Formula  Symmetry  Case  Method  Remark  Result
tetragonal Ti<sub>2</sub>Ta<sub>5</sub>  #139  -  r2SCAN meta-GGA  -  Fermi-level DOS projected onto Ti 3d orbitals (per eV per Ti atom) 1.23; Fermi-level DOS projected onto Ta 5d orbitals (per eV per Ta atom) 1.02
tetragonal Y<sub>8</sub>Zn  #139  -  r2SCAN meta-GGA  -  maximum sphere-projected spin moment 0.45 Bohr magnetons; energy of the lowest competing magnetic order relative to the lowest altermagnetic order -21 meV per magnetic atom
trigonal Ta<sub>2</sub>TiCo<sub>9</sub>  #164  +1.5% biaxial strain in the (0001) plane  r2SCAN meta-GGA  -  lowest ω<sub>opt</sub>(Γ) (< 0 if imaginary) 103.6 cm^-1
BP(110) (F-43m)/CsHgF<sub>3</sub>(110) (Pm-3m)  -  -  r²SCAN+rVV10  -  separation work 1.70 J/m²; minimum distance across the interface d<sub>min</sub> 1.40 Å; interface dipole barrier -0.171 eV
triclinic MgCr<sub>2</sub>F<sub>12</sub>  #2  -  r²SCAN+U+rVV10  -  average on-site harmonic force constant for magnesium 174 N/m; average on-site harmonic force constant for chromium 711 N/m; average on-site harmonic force constant for fluorine 170 N/m
tetragonal MnRh<sub>2</sub>ZnSb  #129  -  GGA-PBEsol  -  magnetic moment per atom 0.00 μB per atom
AgSeO4  P-1, #2  lattice fixed to that of AgSO4  revTPSS  -  density of states N(E) averaged over approximately E<sub>F</sub> ± 0.4 eV 0.346 states/eV per atom
monoclinic Pt<sub>2</sub>GeO<sub>6</sub>  #12  free carriers (electrons)  r²SCAN with spin–orbit coupling  -  peak relaxation-time-normalized power factor at 300 K with S at least 100 μV K⁻¹ in absolute value 4.7 ×10¹⁰ W/(m K² s)
α-vanadium pentoxide  #59  +4.5% uniaxial strain along [010]  r2SCAN meta-GGA  -  lowest ω<sub>opt</sub>(Γ) (< 0 if imaginary) 71.60 cm^-1
rhombohedral CdHg<sub>3</sub>S<sub>3</sub>Se  #160  -  PET-OMAD-S (machine-learned potential)  -  lowest ω<sub>opt</sub>(Γ) (< 0 if imaginary) 18.94 cm^-1; directionally averaged lattice thermal conductivity κ<sub>L</sub> at 300 K 0.580 W m-1 K-1; lattice thermal conductivity perpendicular to the c axis at 300 K 0.714 W m-1 K-1; c-axis lattice thermal conductivity at 300 K 0.311 W m-1 K-1; isotopically pure lattice thermal conductivity κ<sub>pure</sub> at 300 K, averaged over x, y and z 0.583 W m-1 K-1
β-silicon nitride  -  N vacancy  r2SCAN meta-GGA  -  metastable trap level E<sub>t</sub> − E<sub>v</sub> (3+/2+) 0.28 eV; metastable trap level E<sub>t</sub> − E<sub>v</sub> (2+/+) -0.51 eV
tetragonal Ga<sub>5</sub>PAs<sub>4</sub>  #82  -  GGA-PBEsol  without LO-TO splitting  top zone-centre optical mode 349 cm^-1
crystalline ScVN2 on amorphous HfO2  -  -  r2SCAN meta-GGA  a learned potential made the glass; this method failed its lab check  effective gate work function φ<sub>m</sub>,eff 3.841 eV
Zr<sub>2</sub>AlN MAX phase  -  -  r2SCAN meta-GGA  -  Re(ε) at 633 nm 6.2; imaginary part of the dielectric constant at a wavelength of 633 nm 17
monoclinic Ac<sub>2</sub>AgIn<sub>3</sub>  #8  -  r2SCAN meta-GGA  -  bare Drude plasma energy 2.55 eV; smallest eigenvalue of the unscreened plasma frequency tensor 2.18 eV; energy of the lowest plasmon mode 11.27 eV; absorptance averaged over the solar spectrum in the opaque limit 42 %; visible transmittance T<sub>vis</sub> at a film thickness of 10 nm 21 %; spectral extent of optical hyperbolicity 0.00 eV
Mg2Rh5GaB2  P4/mbm  -  r2SCAN meta-GGA  -  Rh 4d PDOS per atom integrated over occupied states 8.4; Rh 4d-band center vs. E<sub>F</sub> (occupied states) -2.87 eV; Ga 4s PDOS per atom integrated over occupied states 1.1; Ga 4s-band center vs. E<sub>F</sub> (occupied states) -7.34 eV; Ga 4p PDOS per atom integrated over occupied states 2.3; Ga 4p-band center vs. E<sub>F</sub> (occupied states) -3.70 eV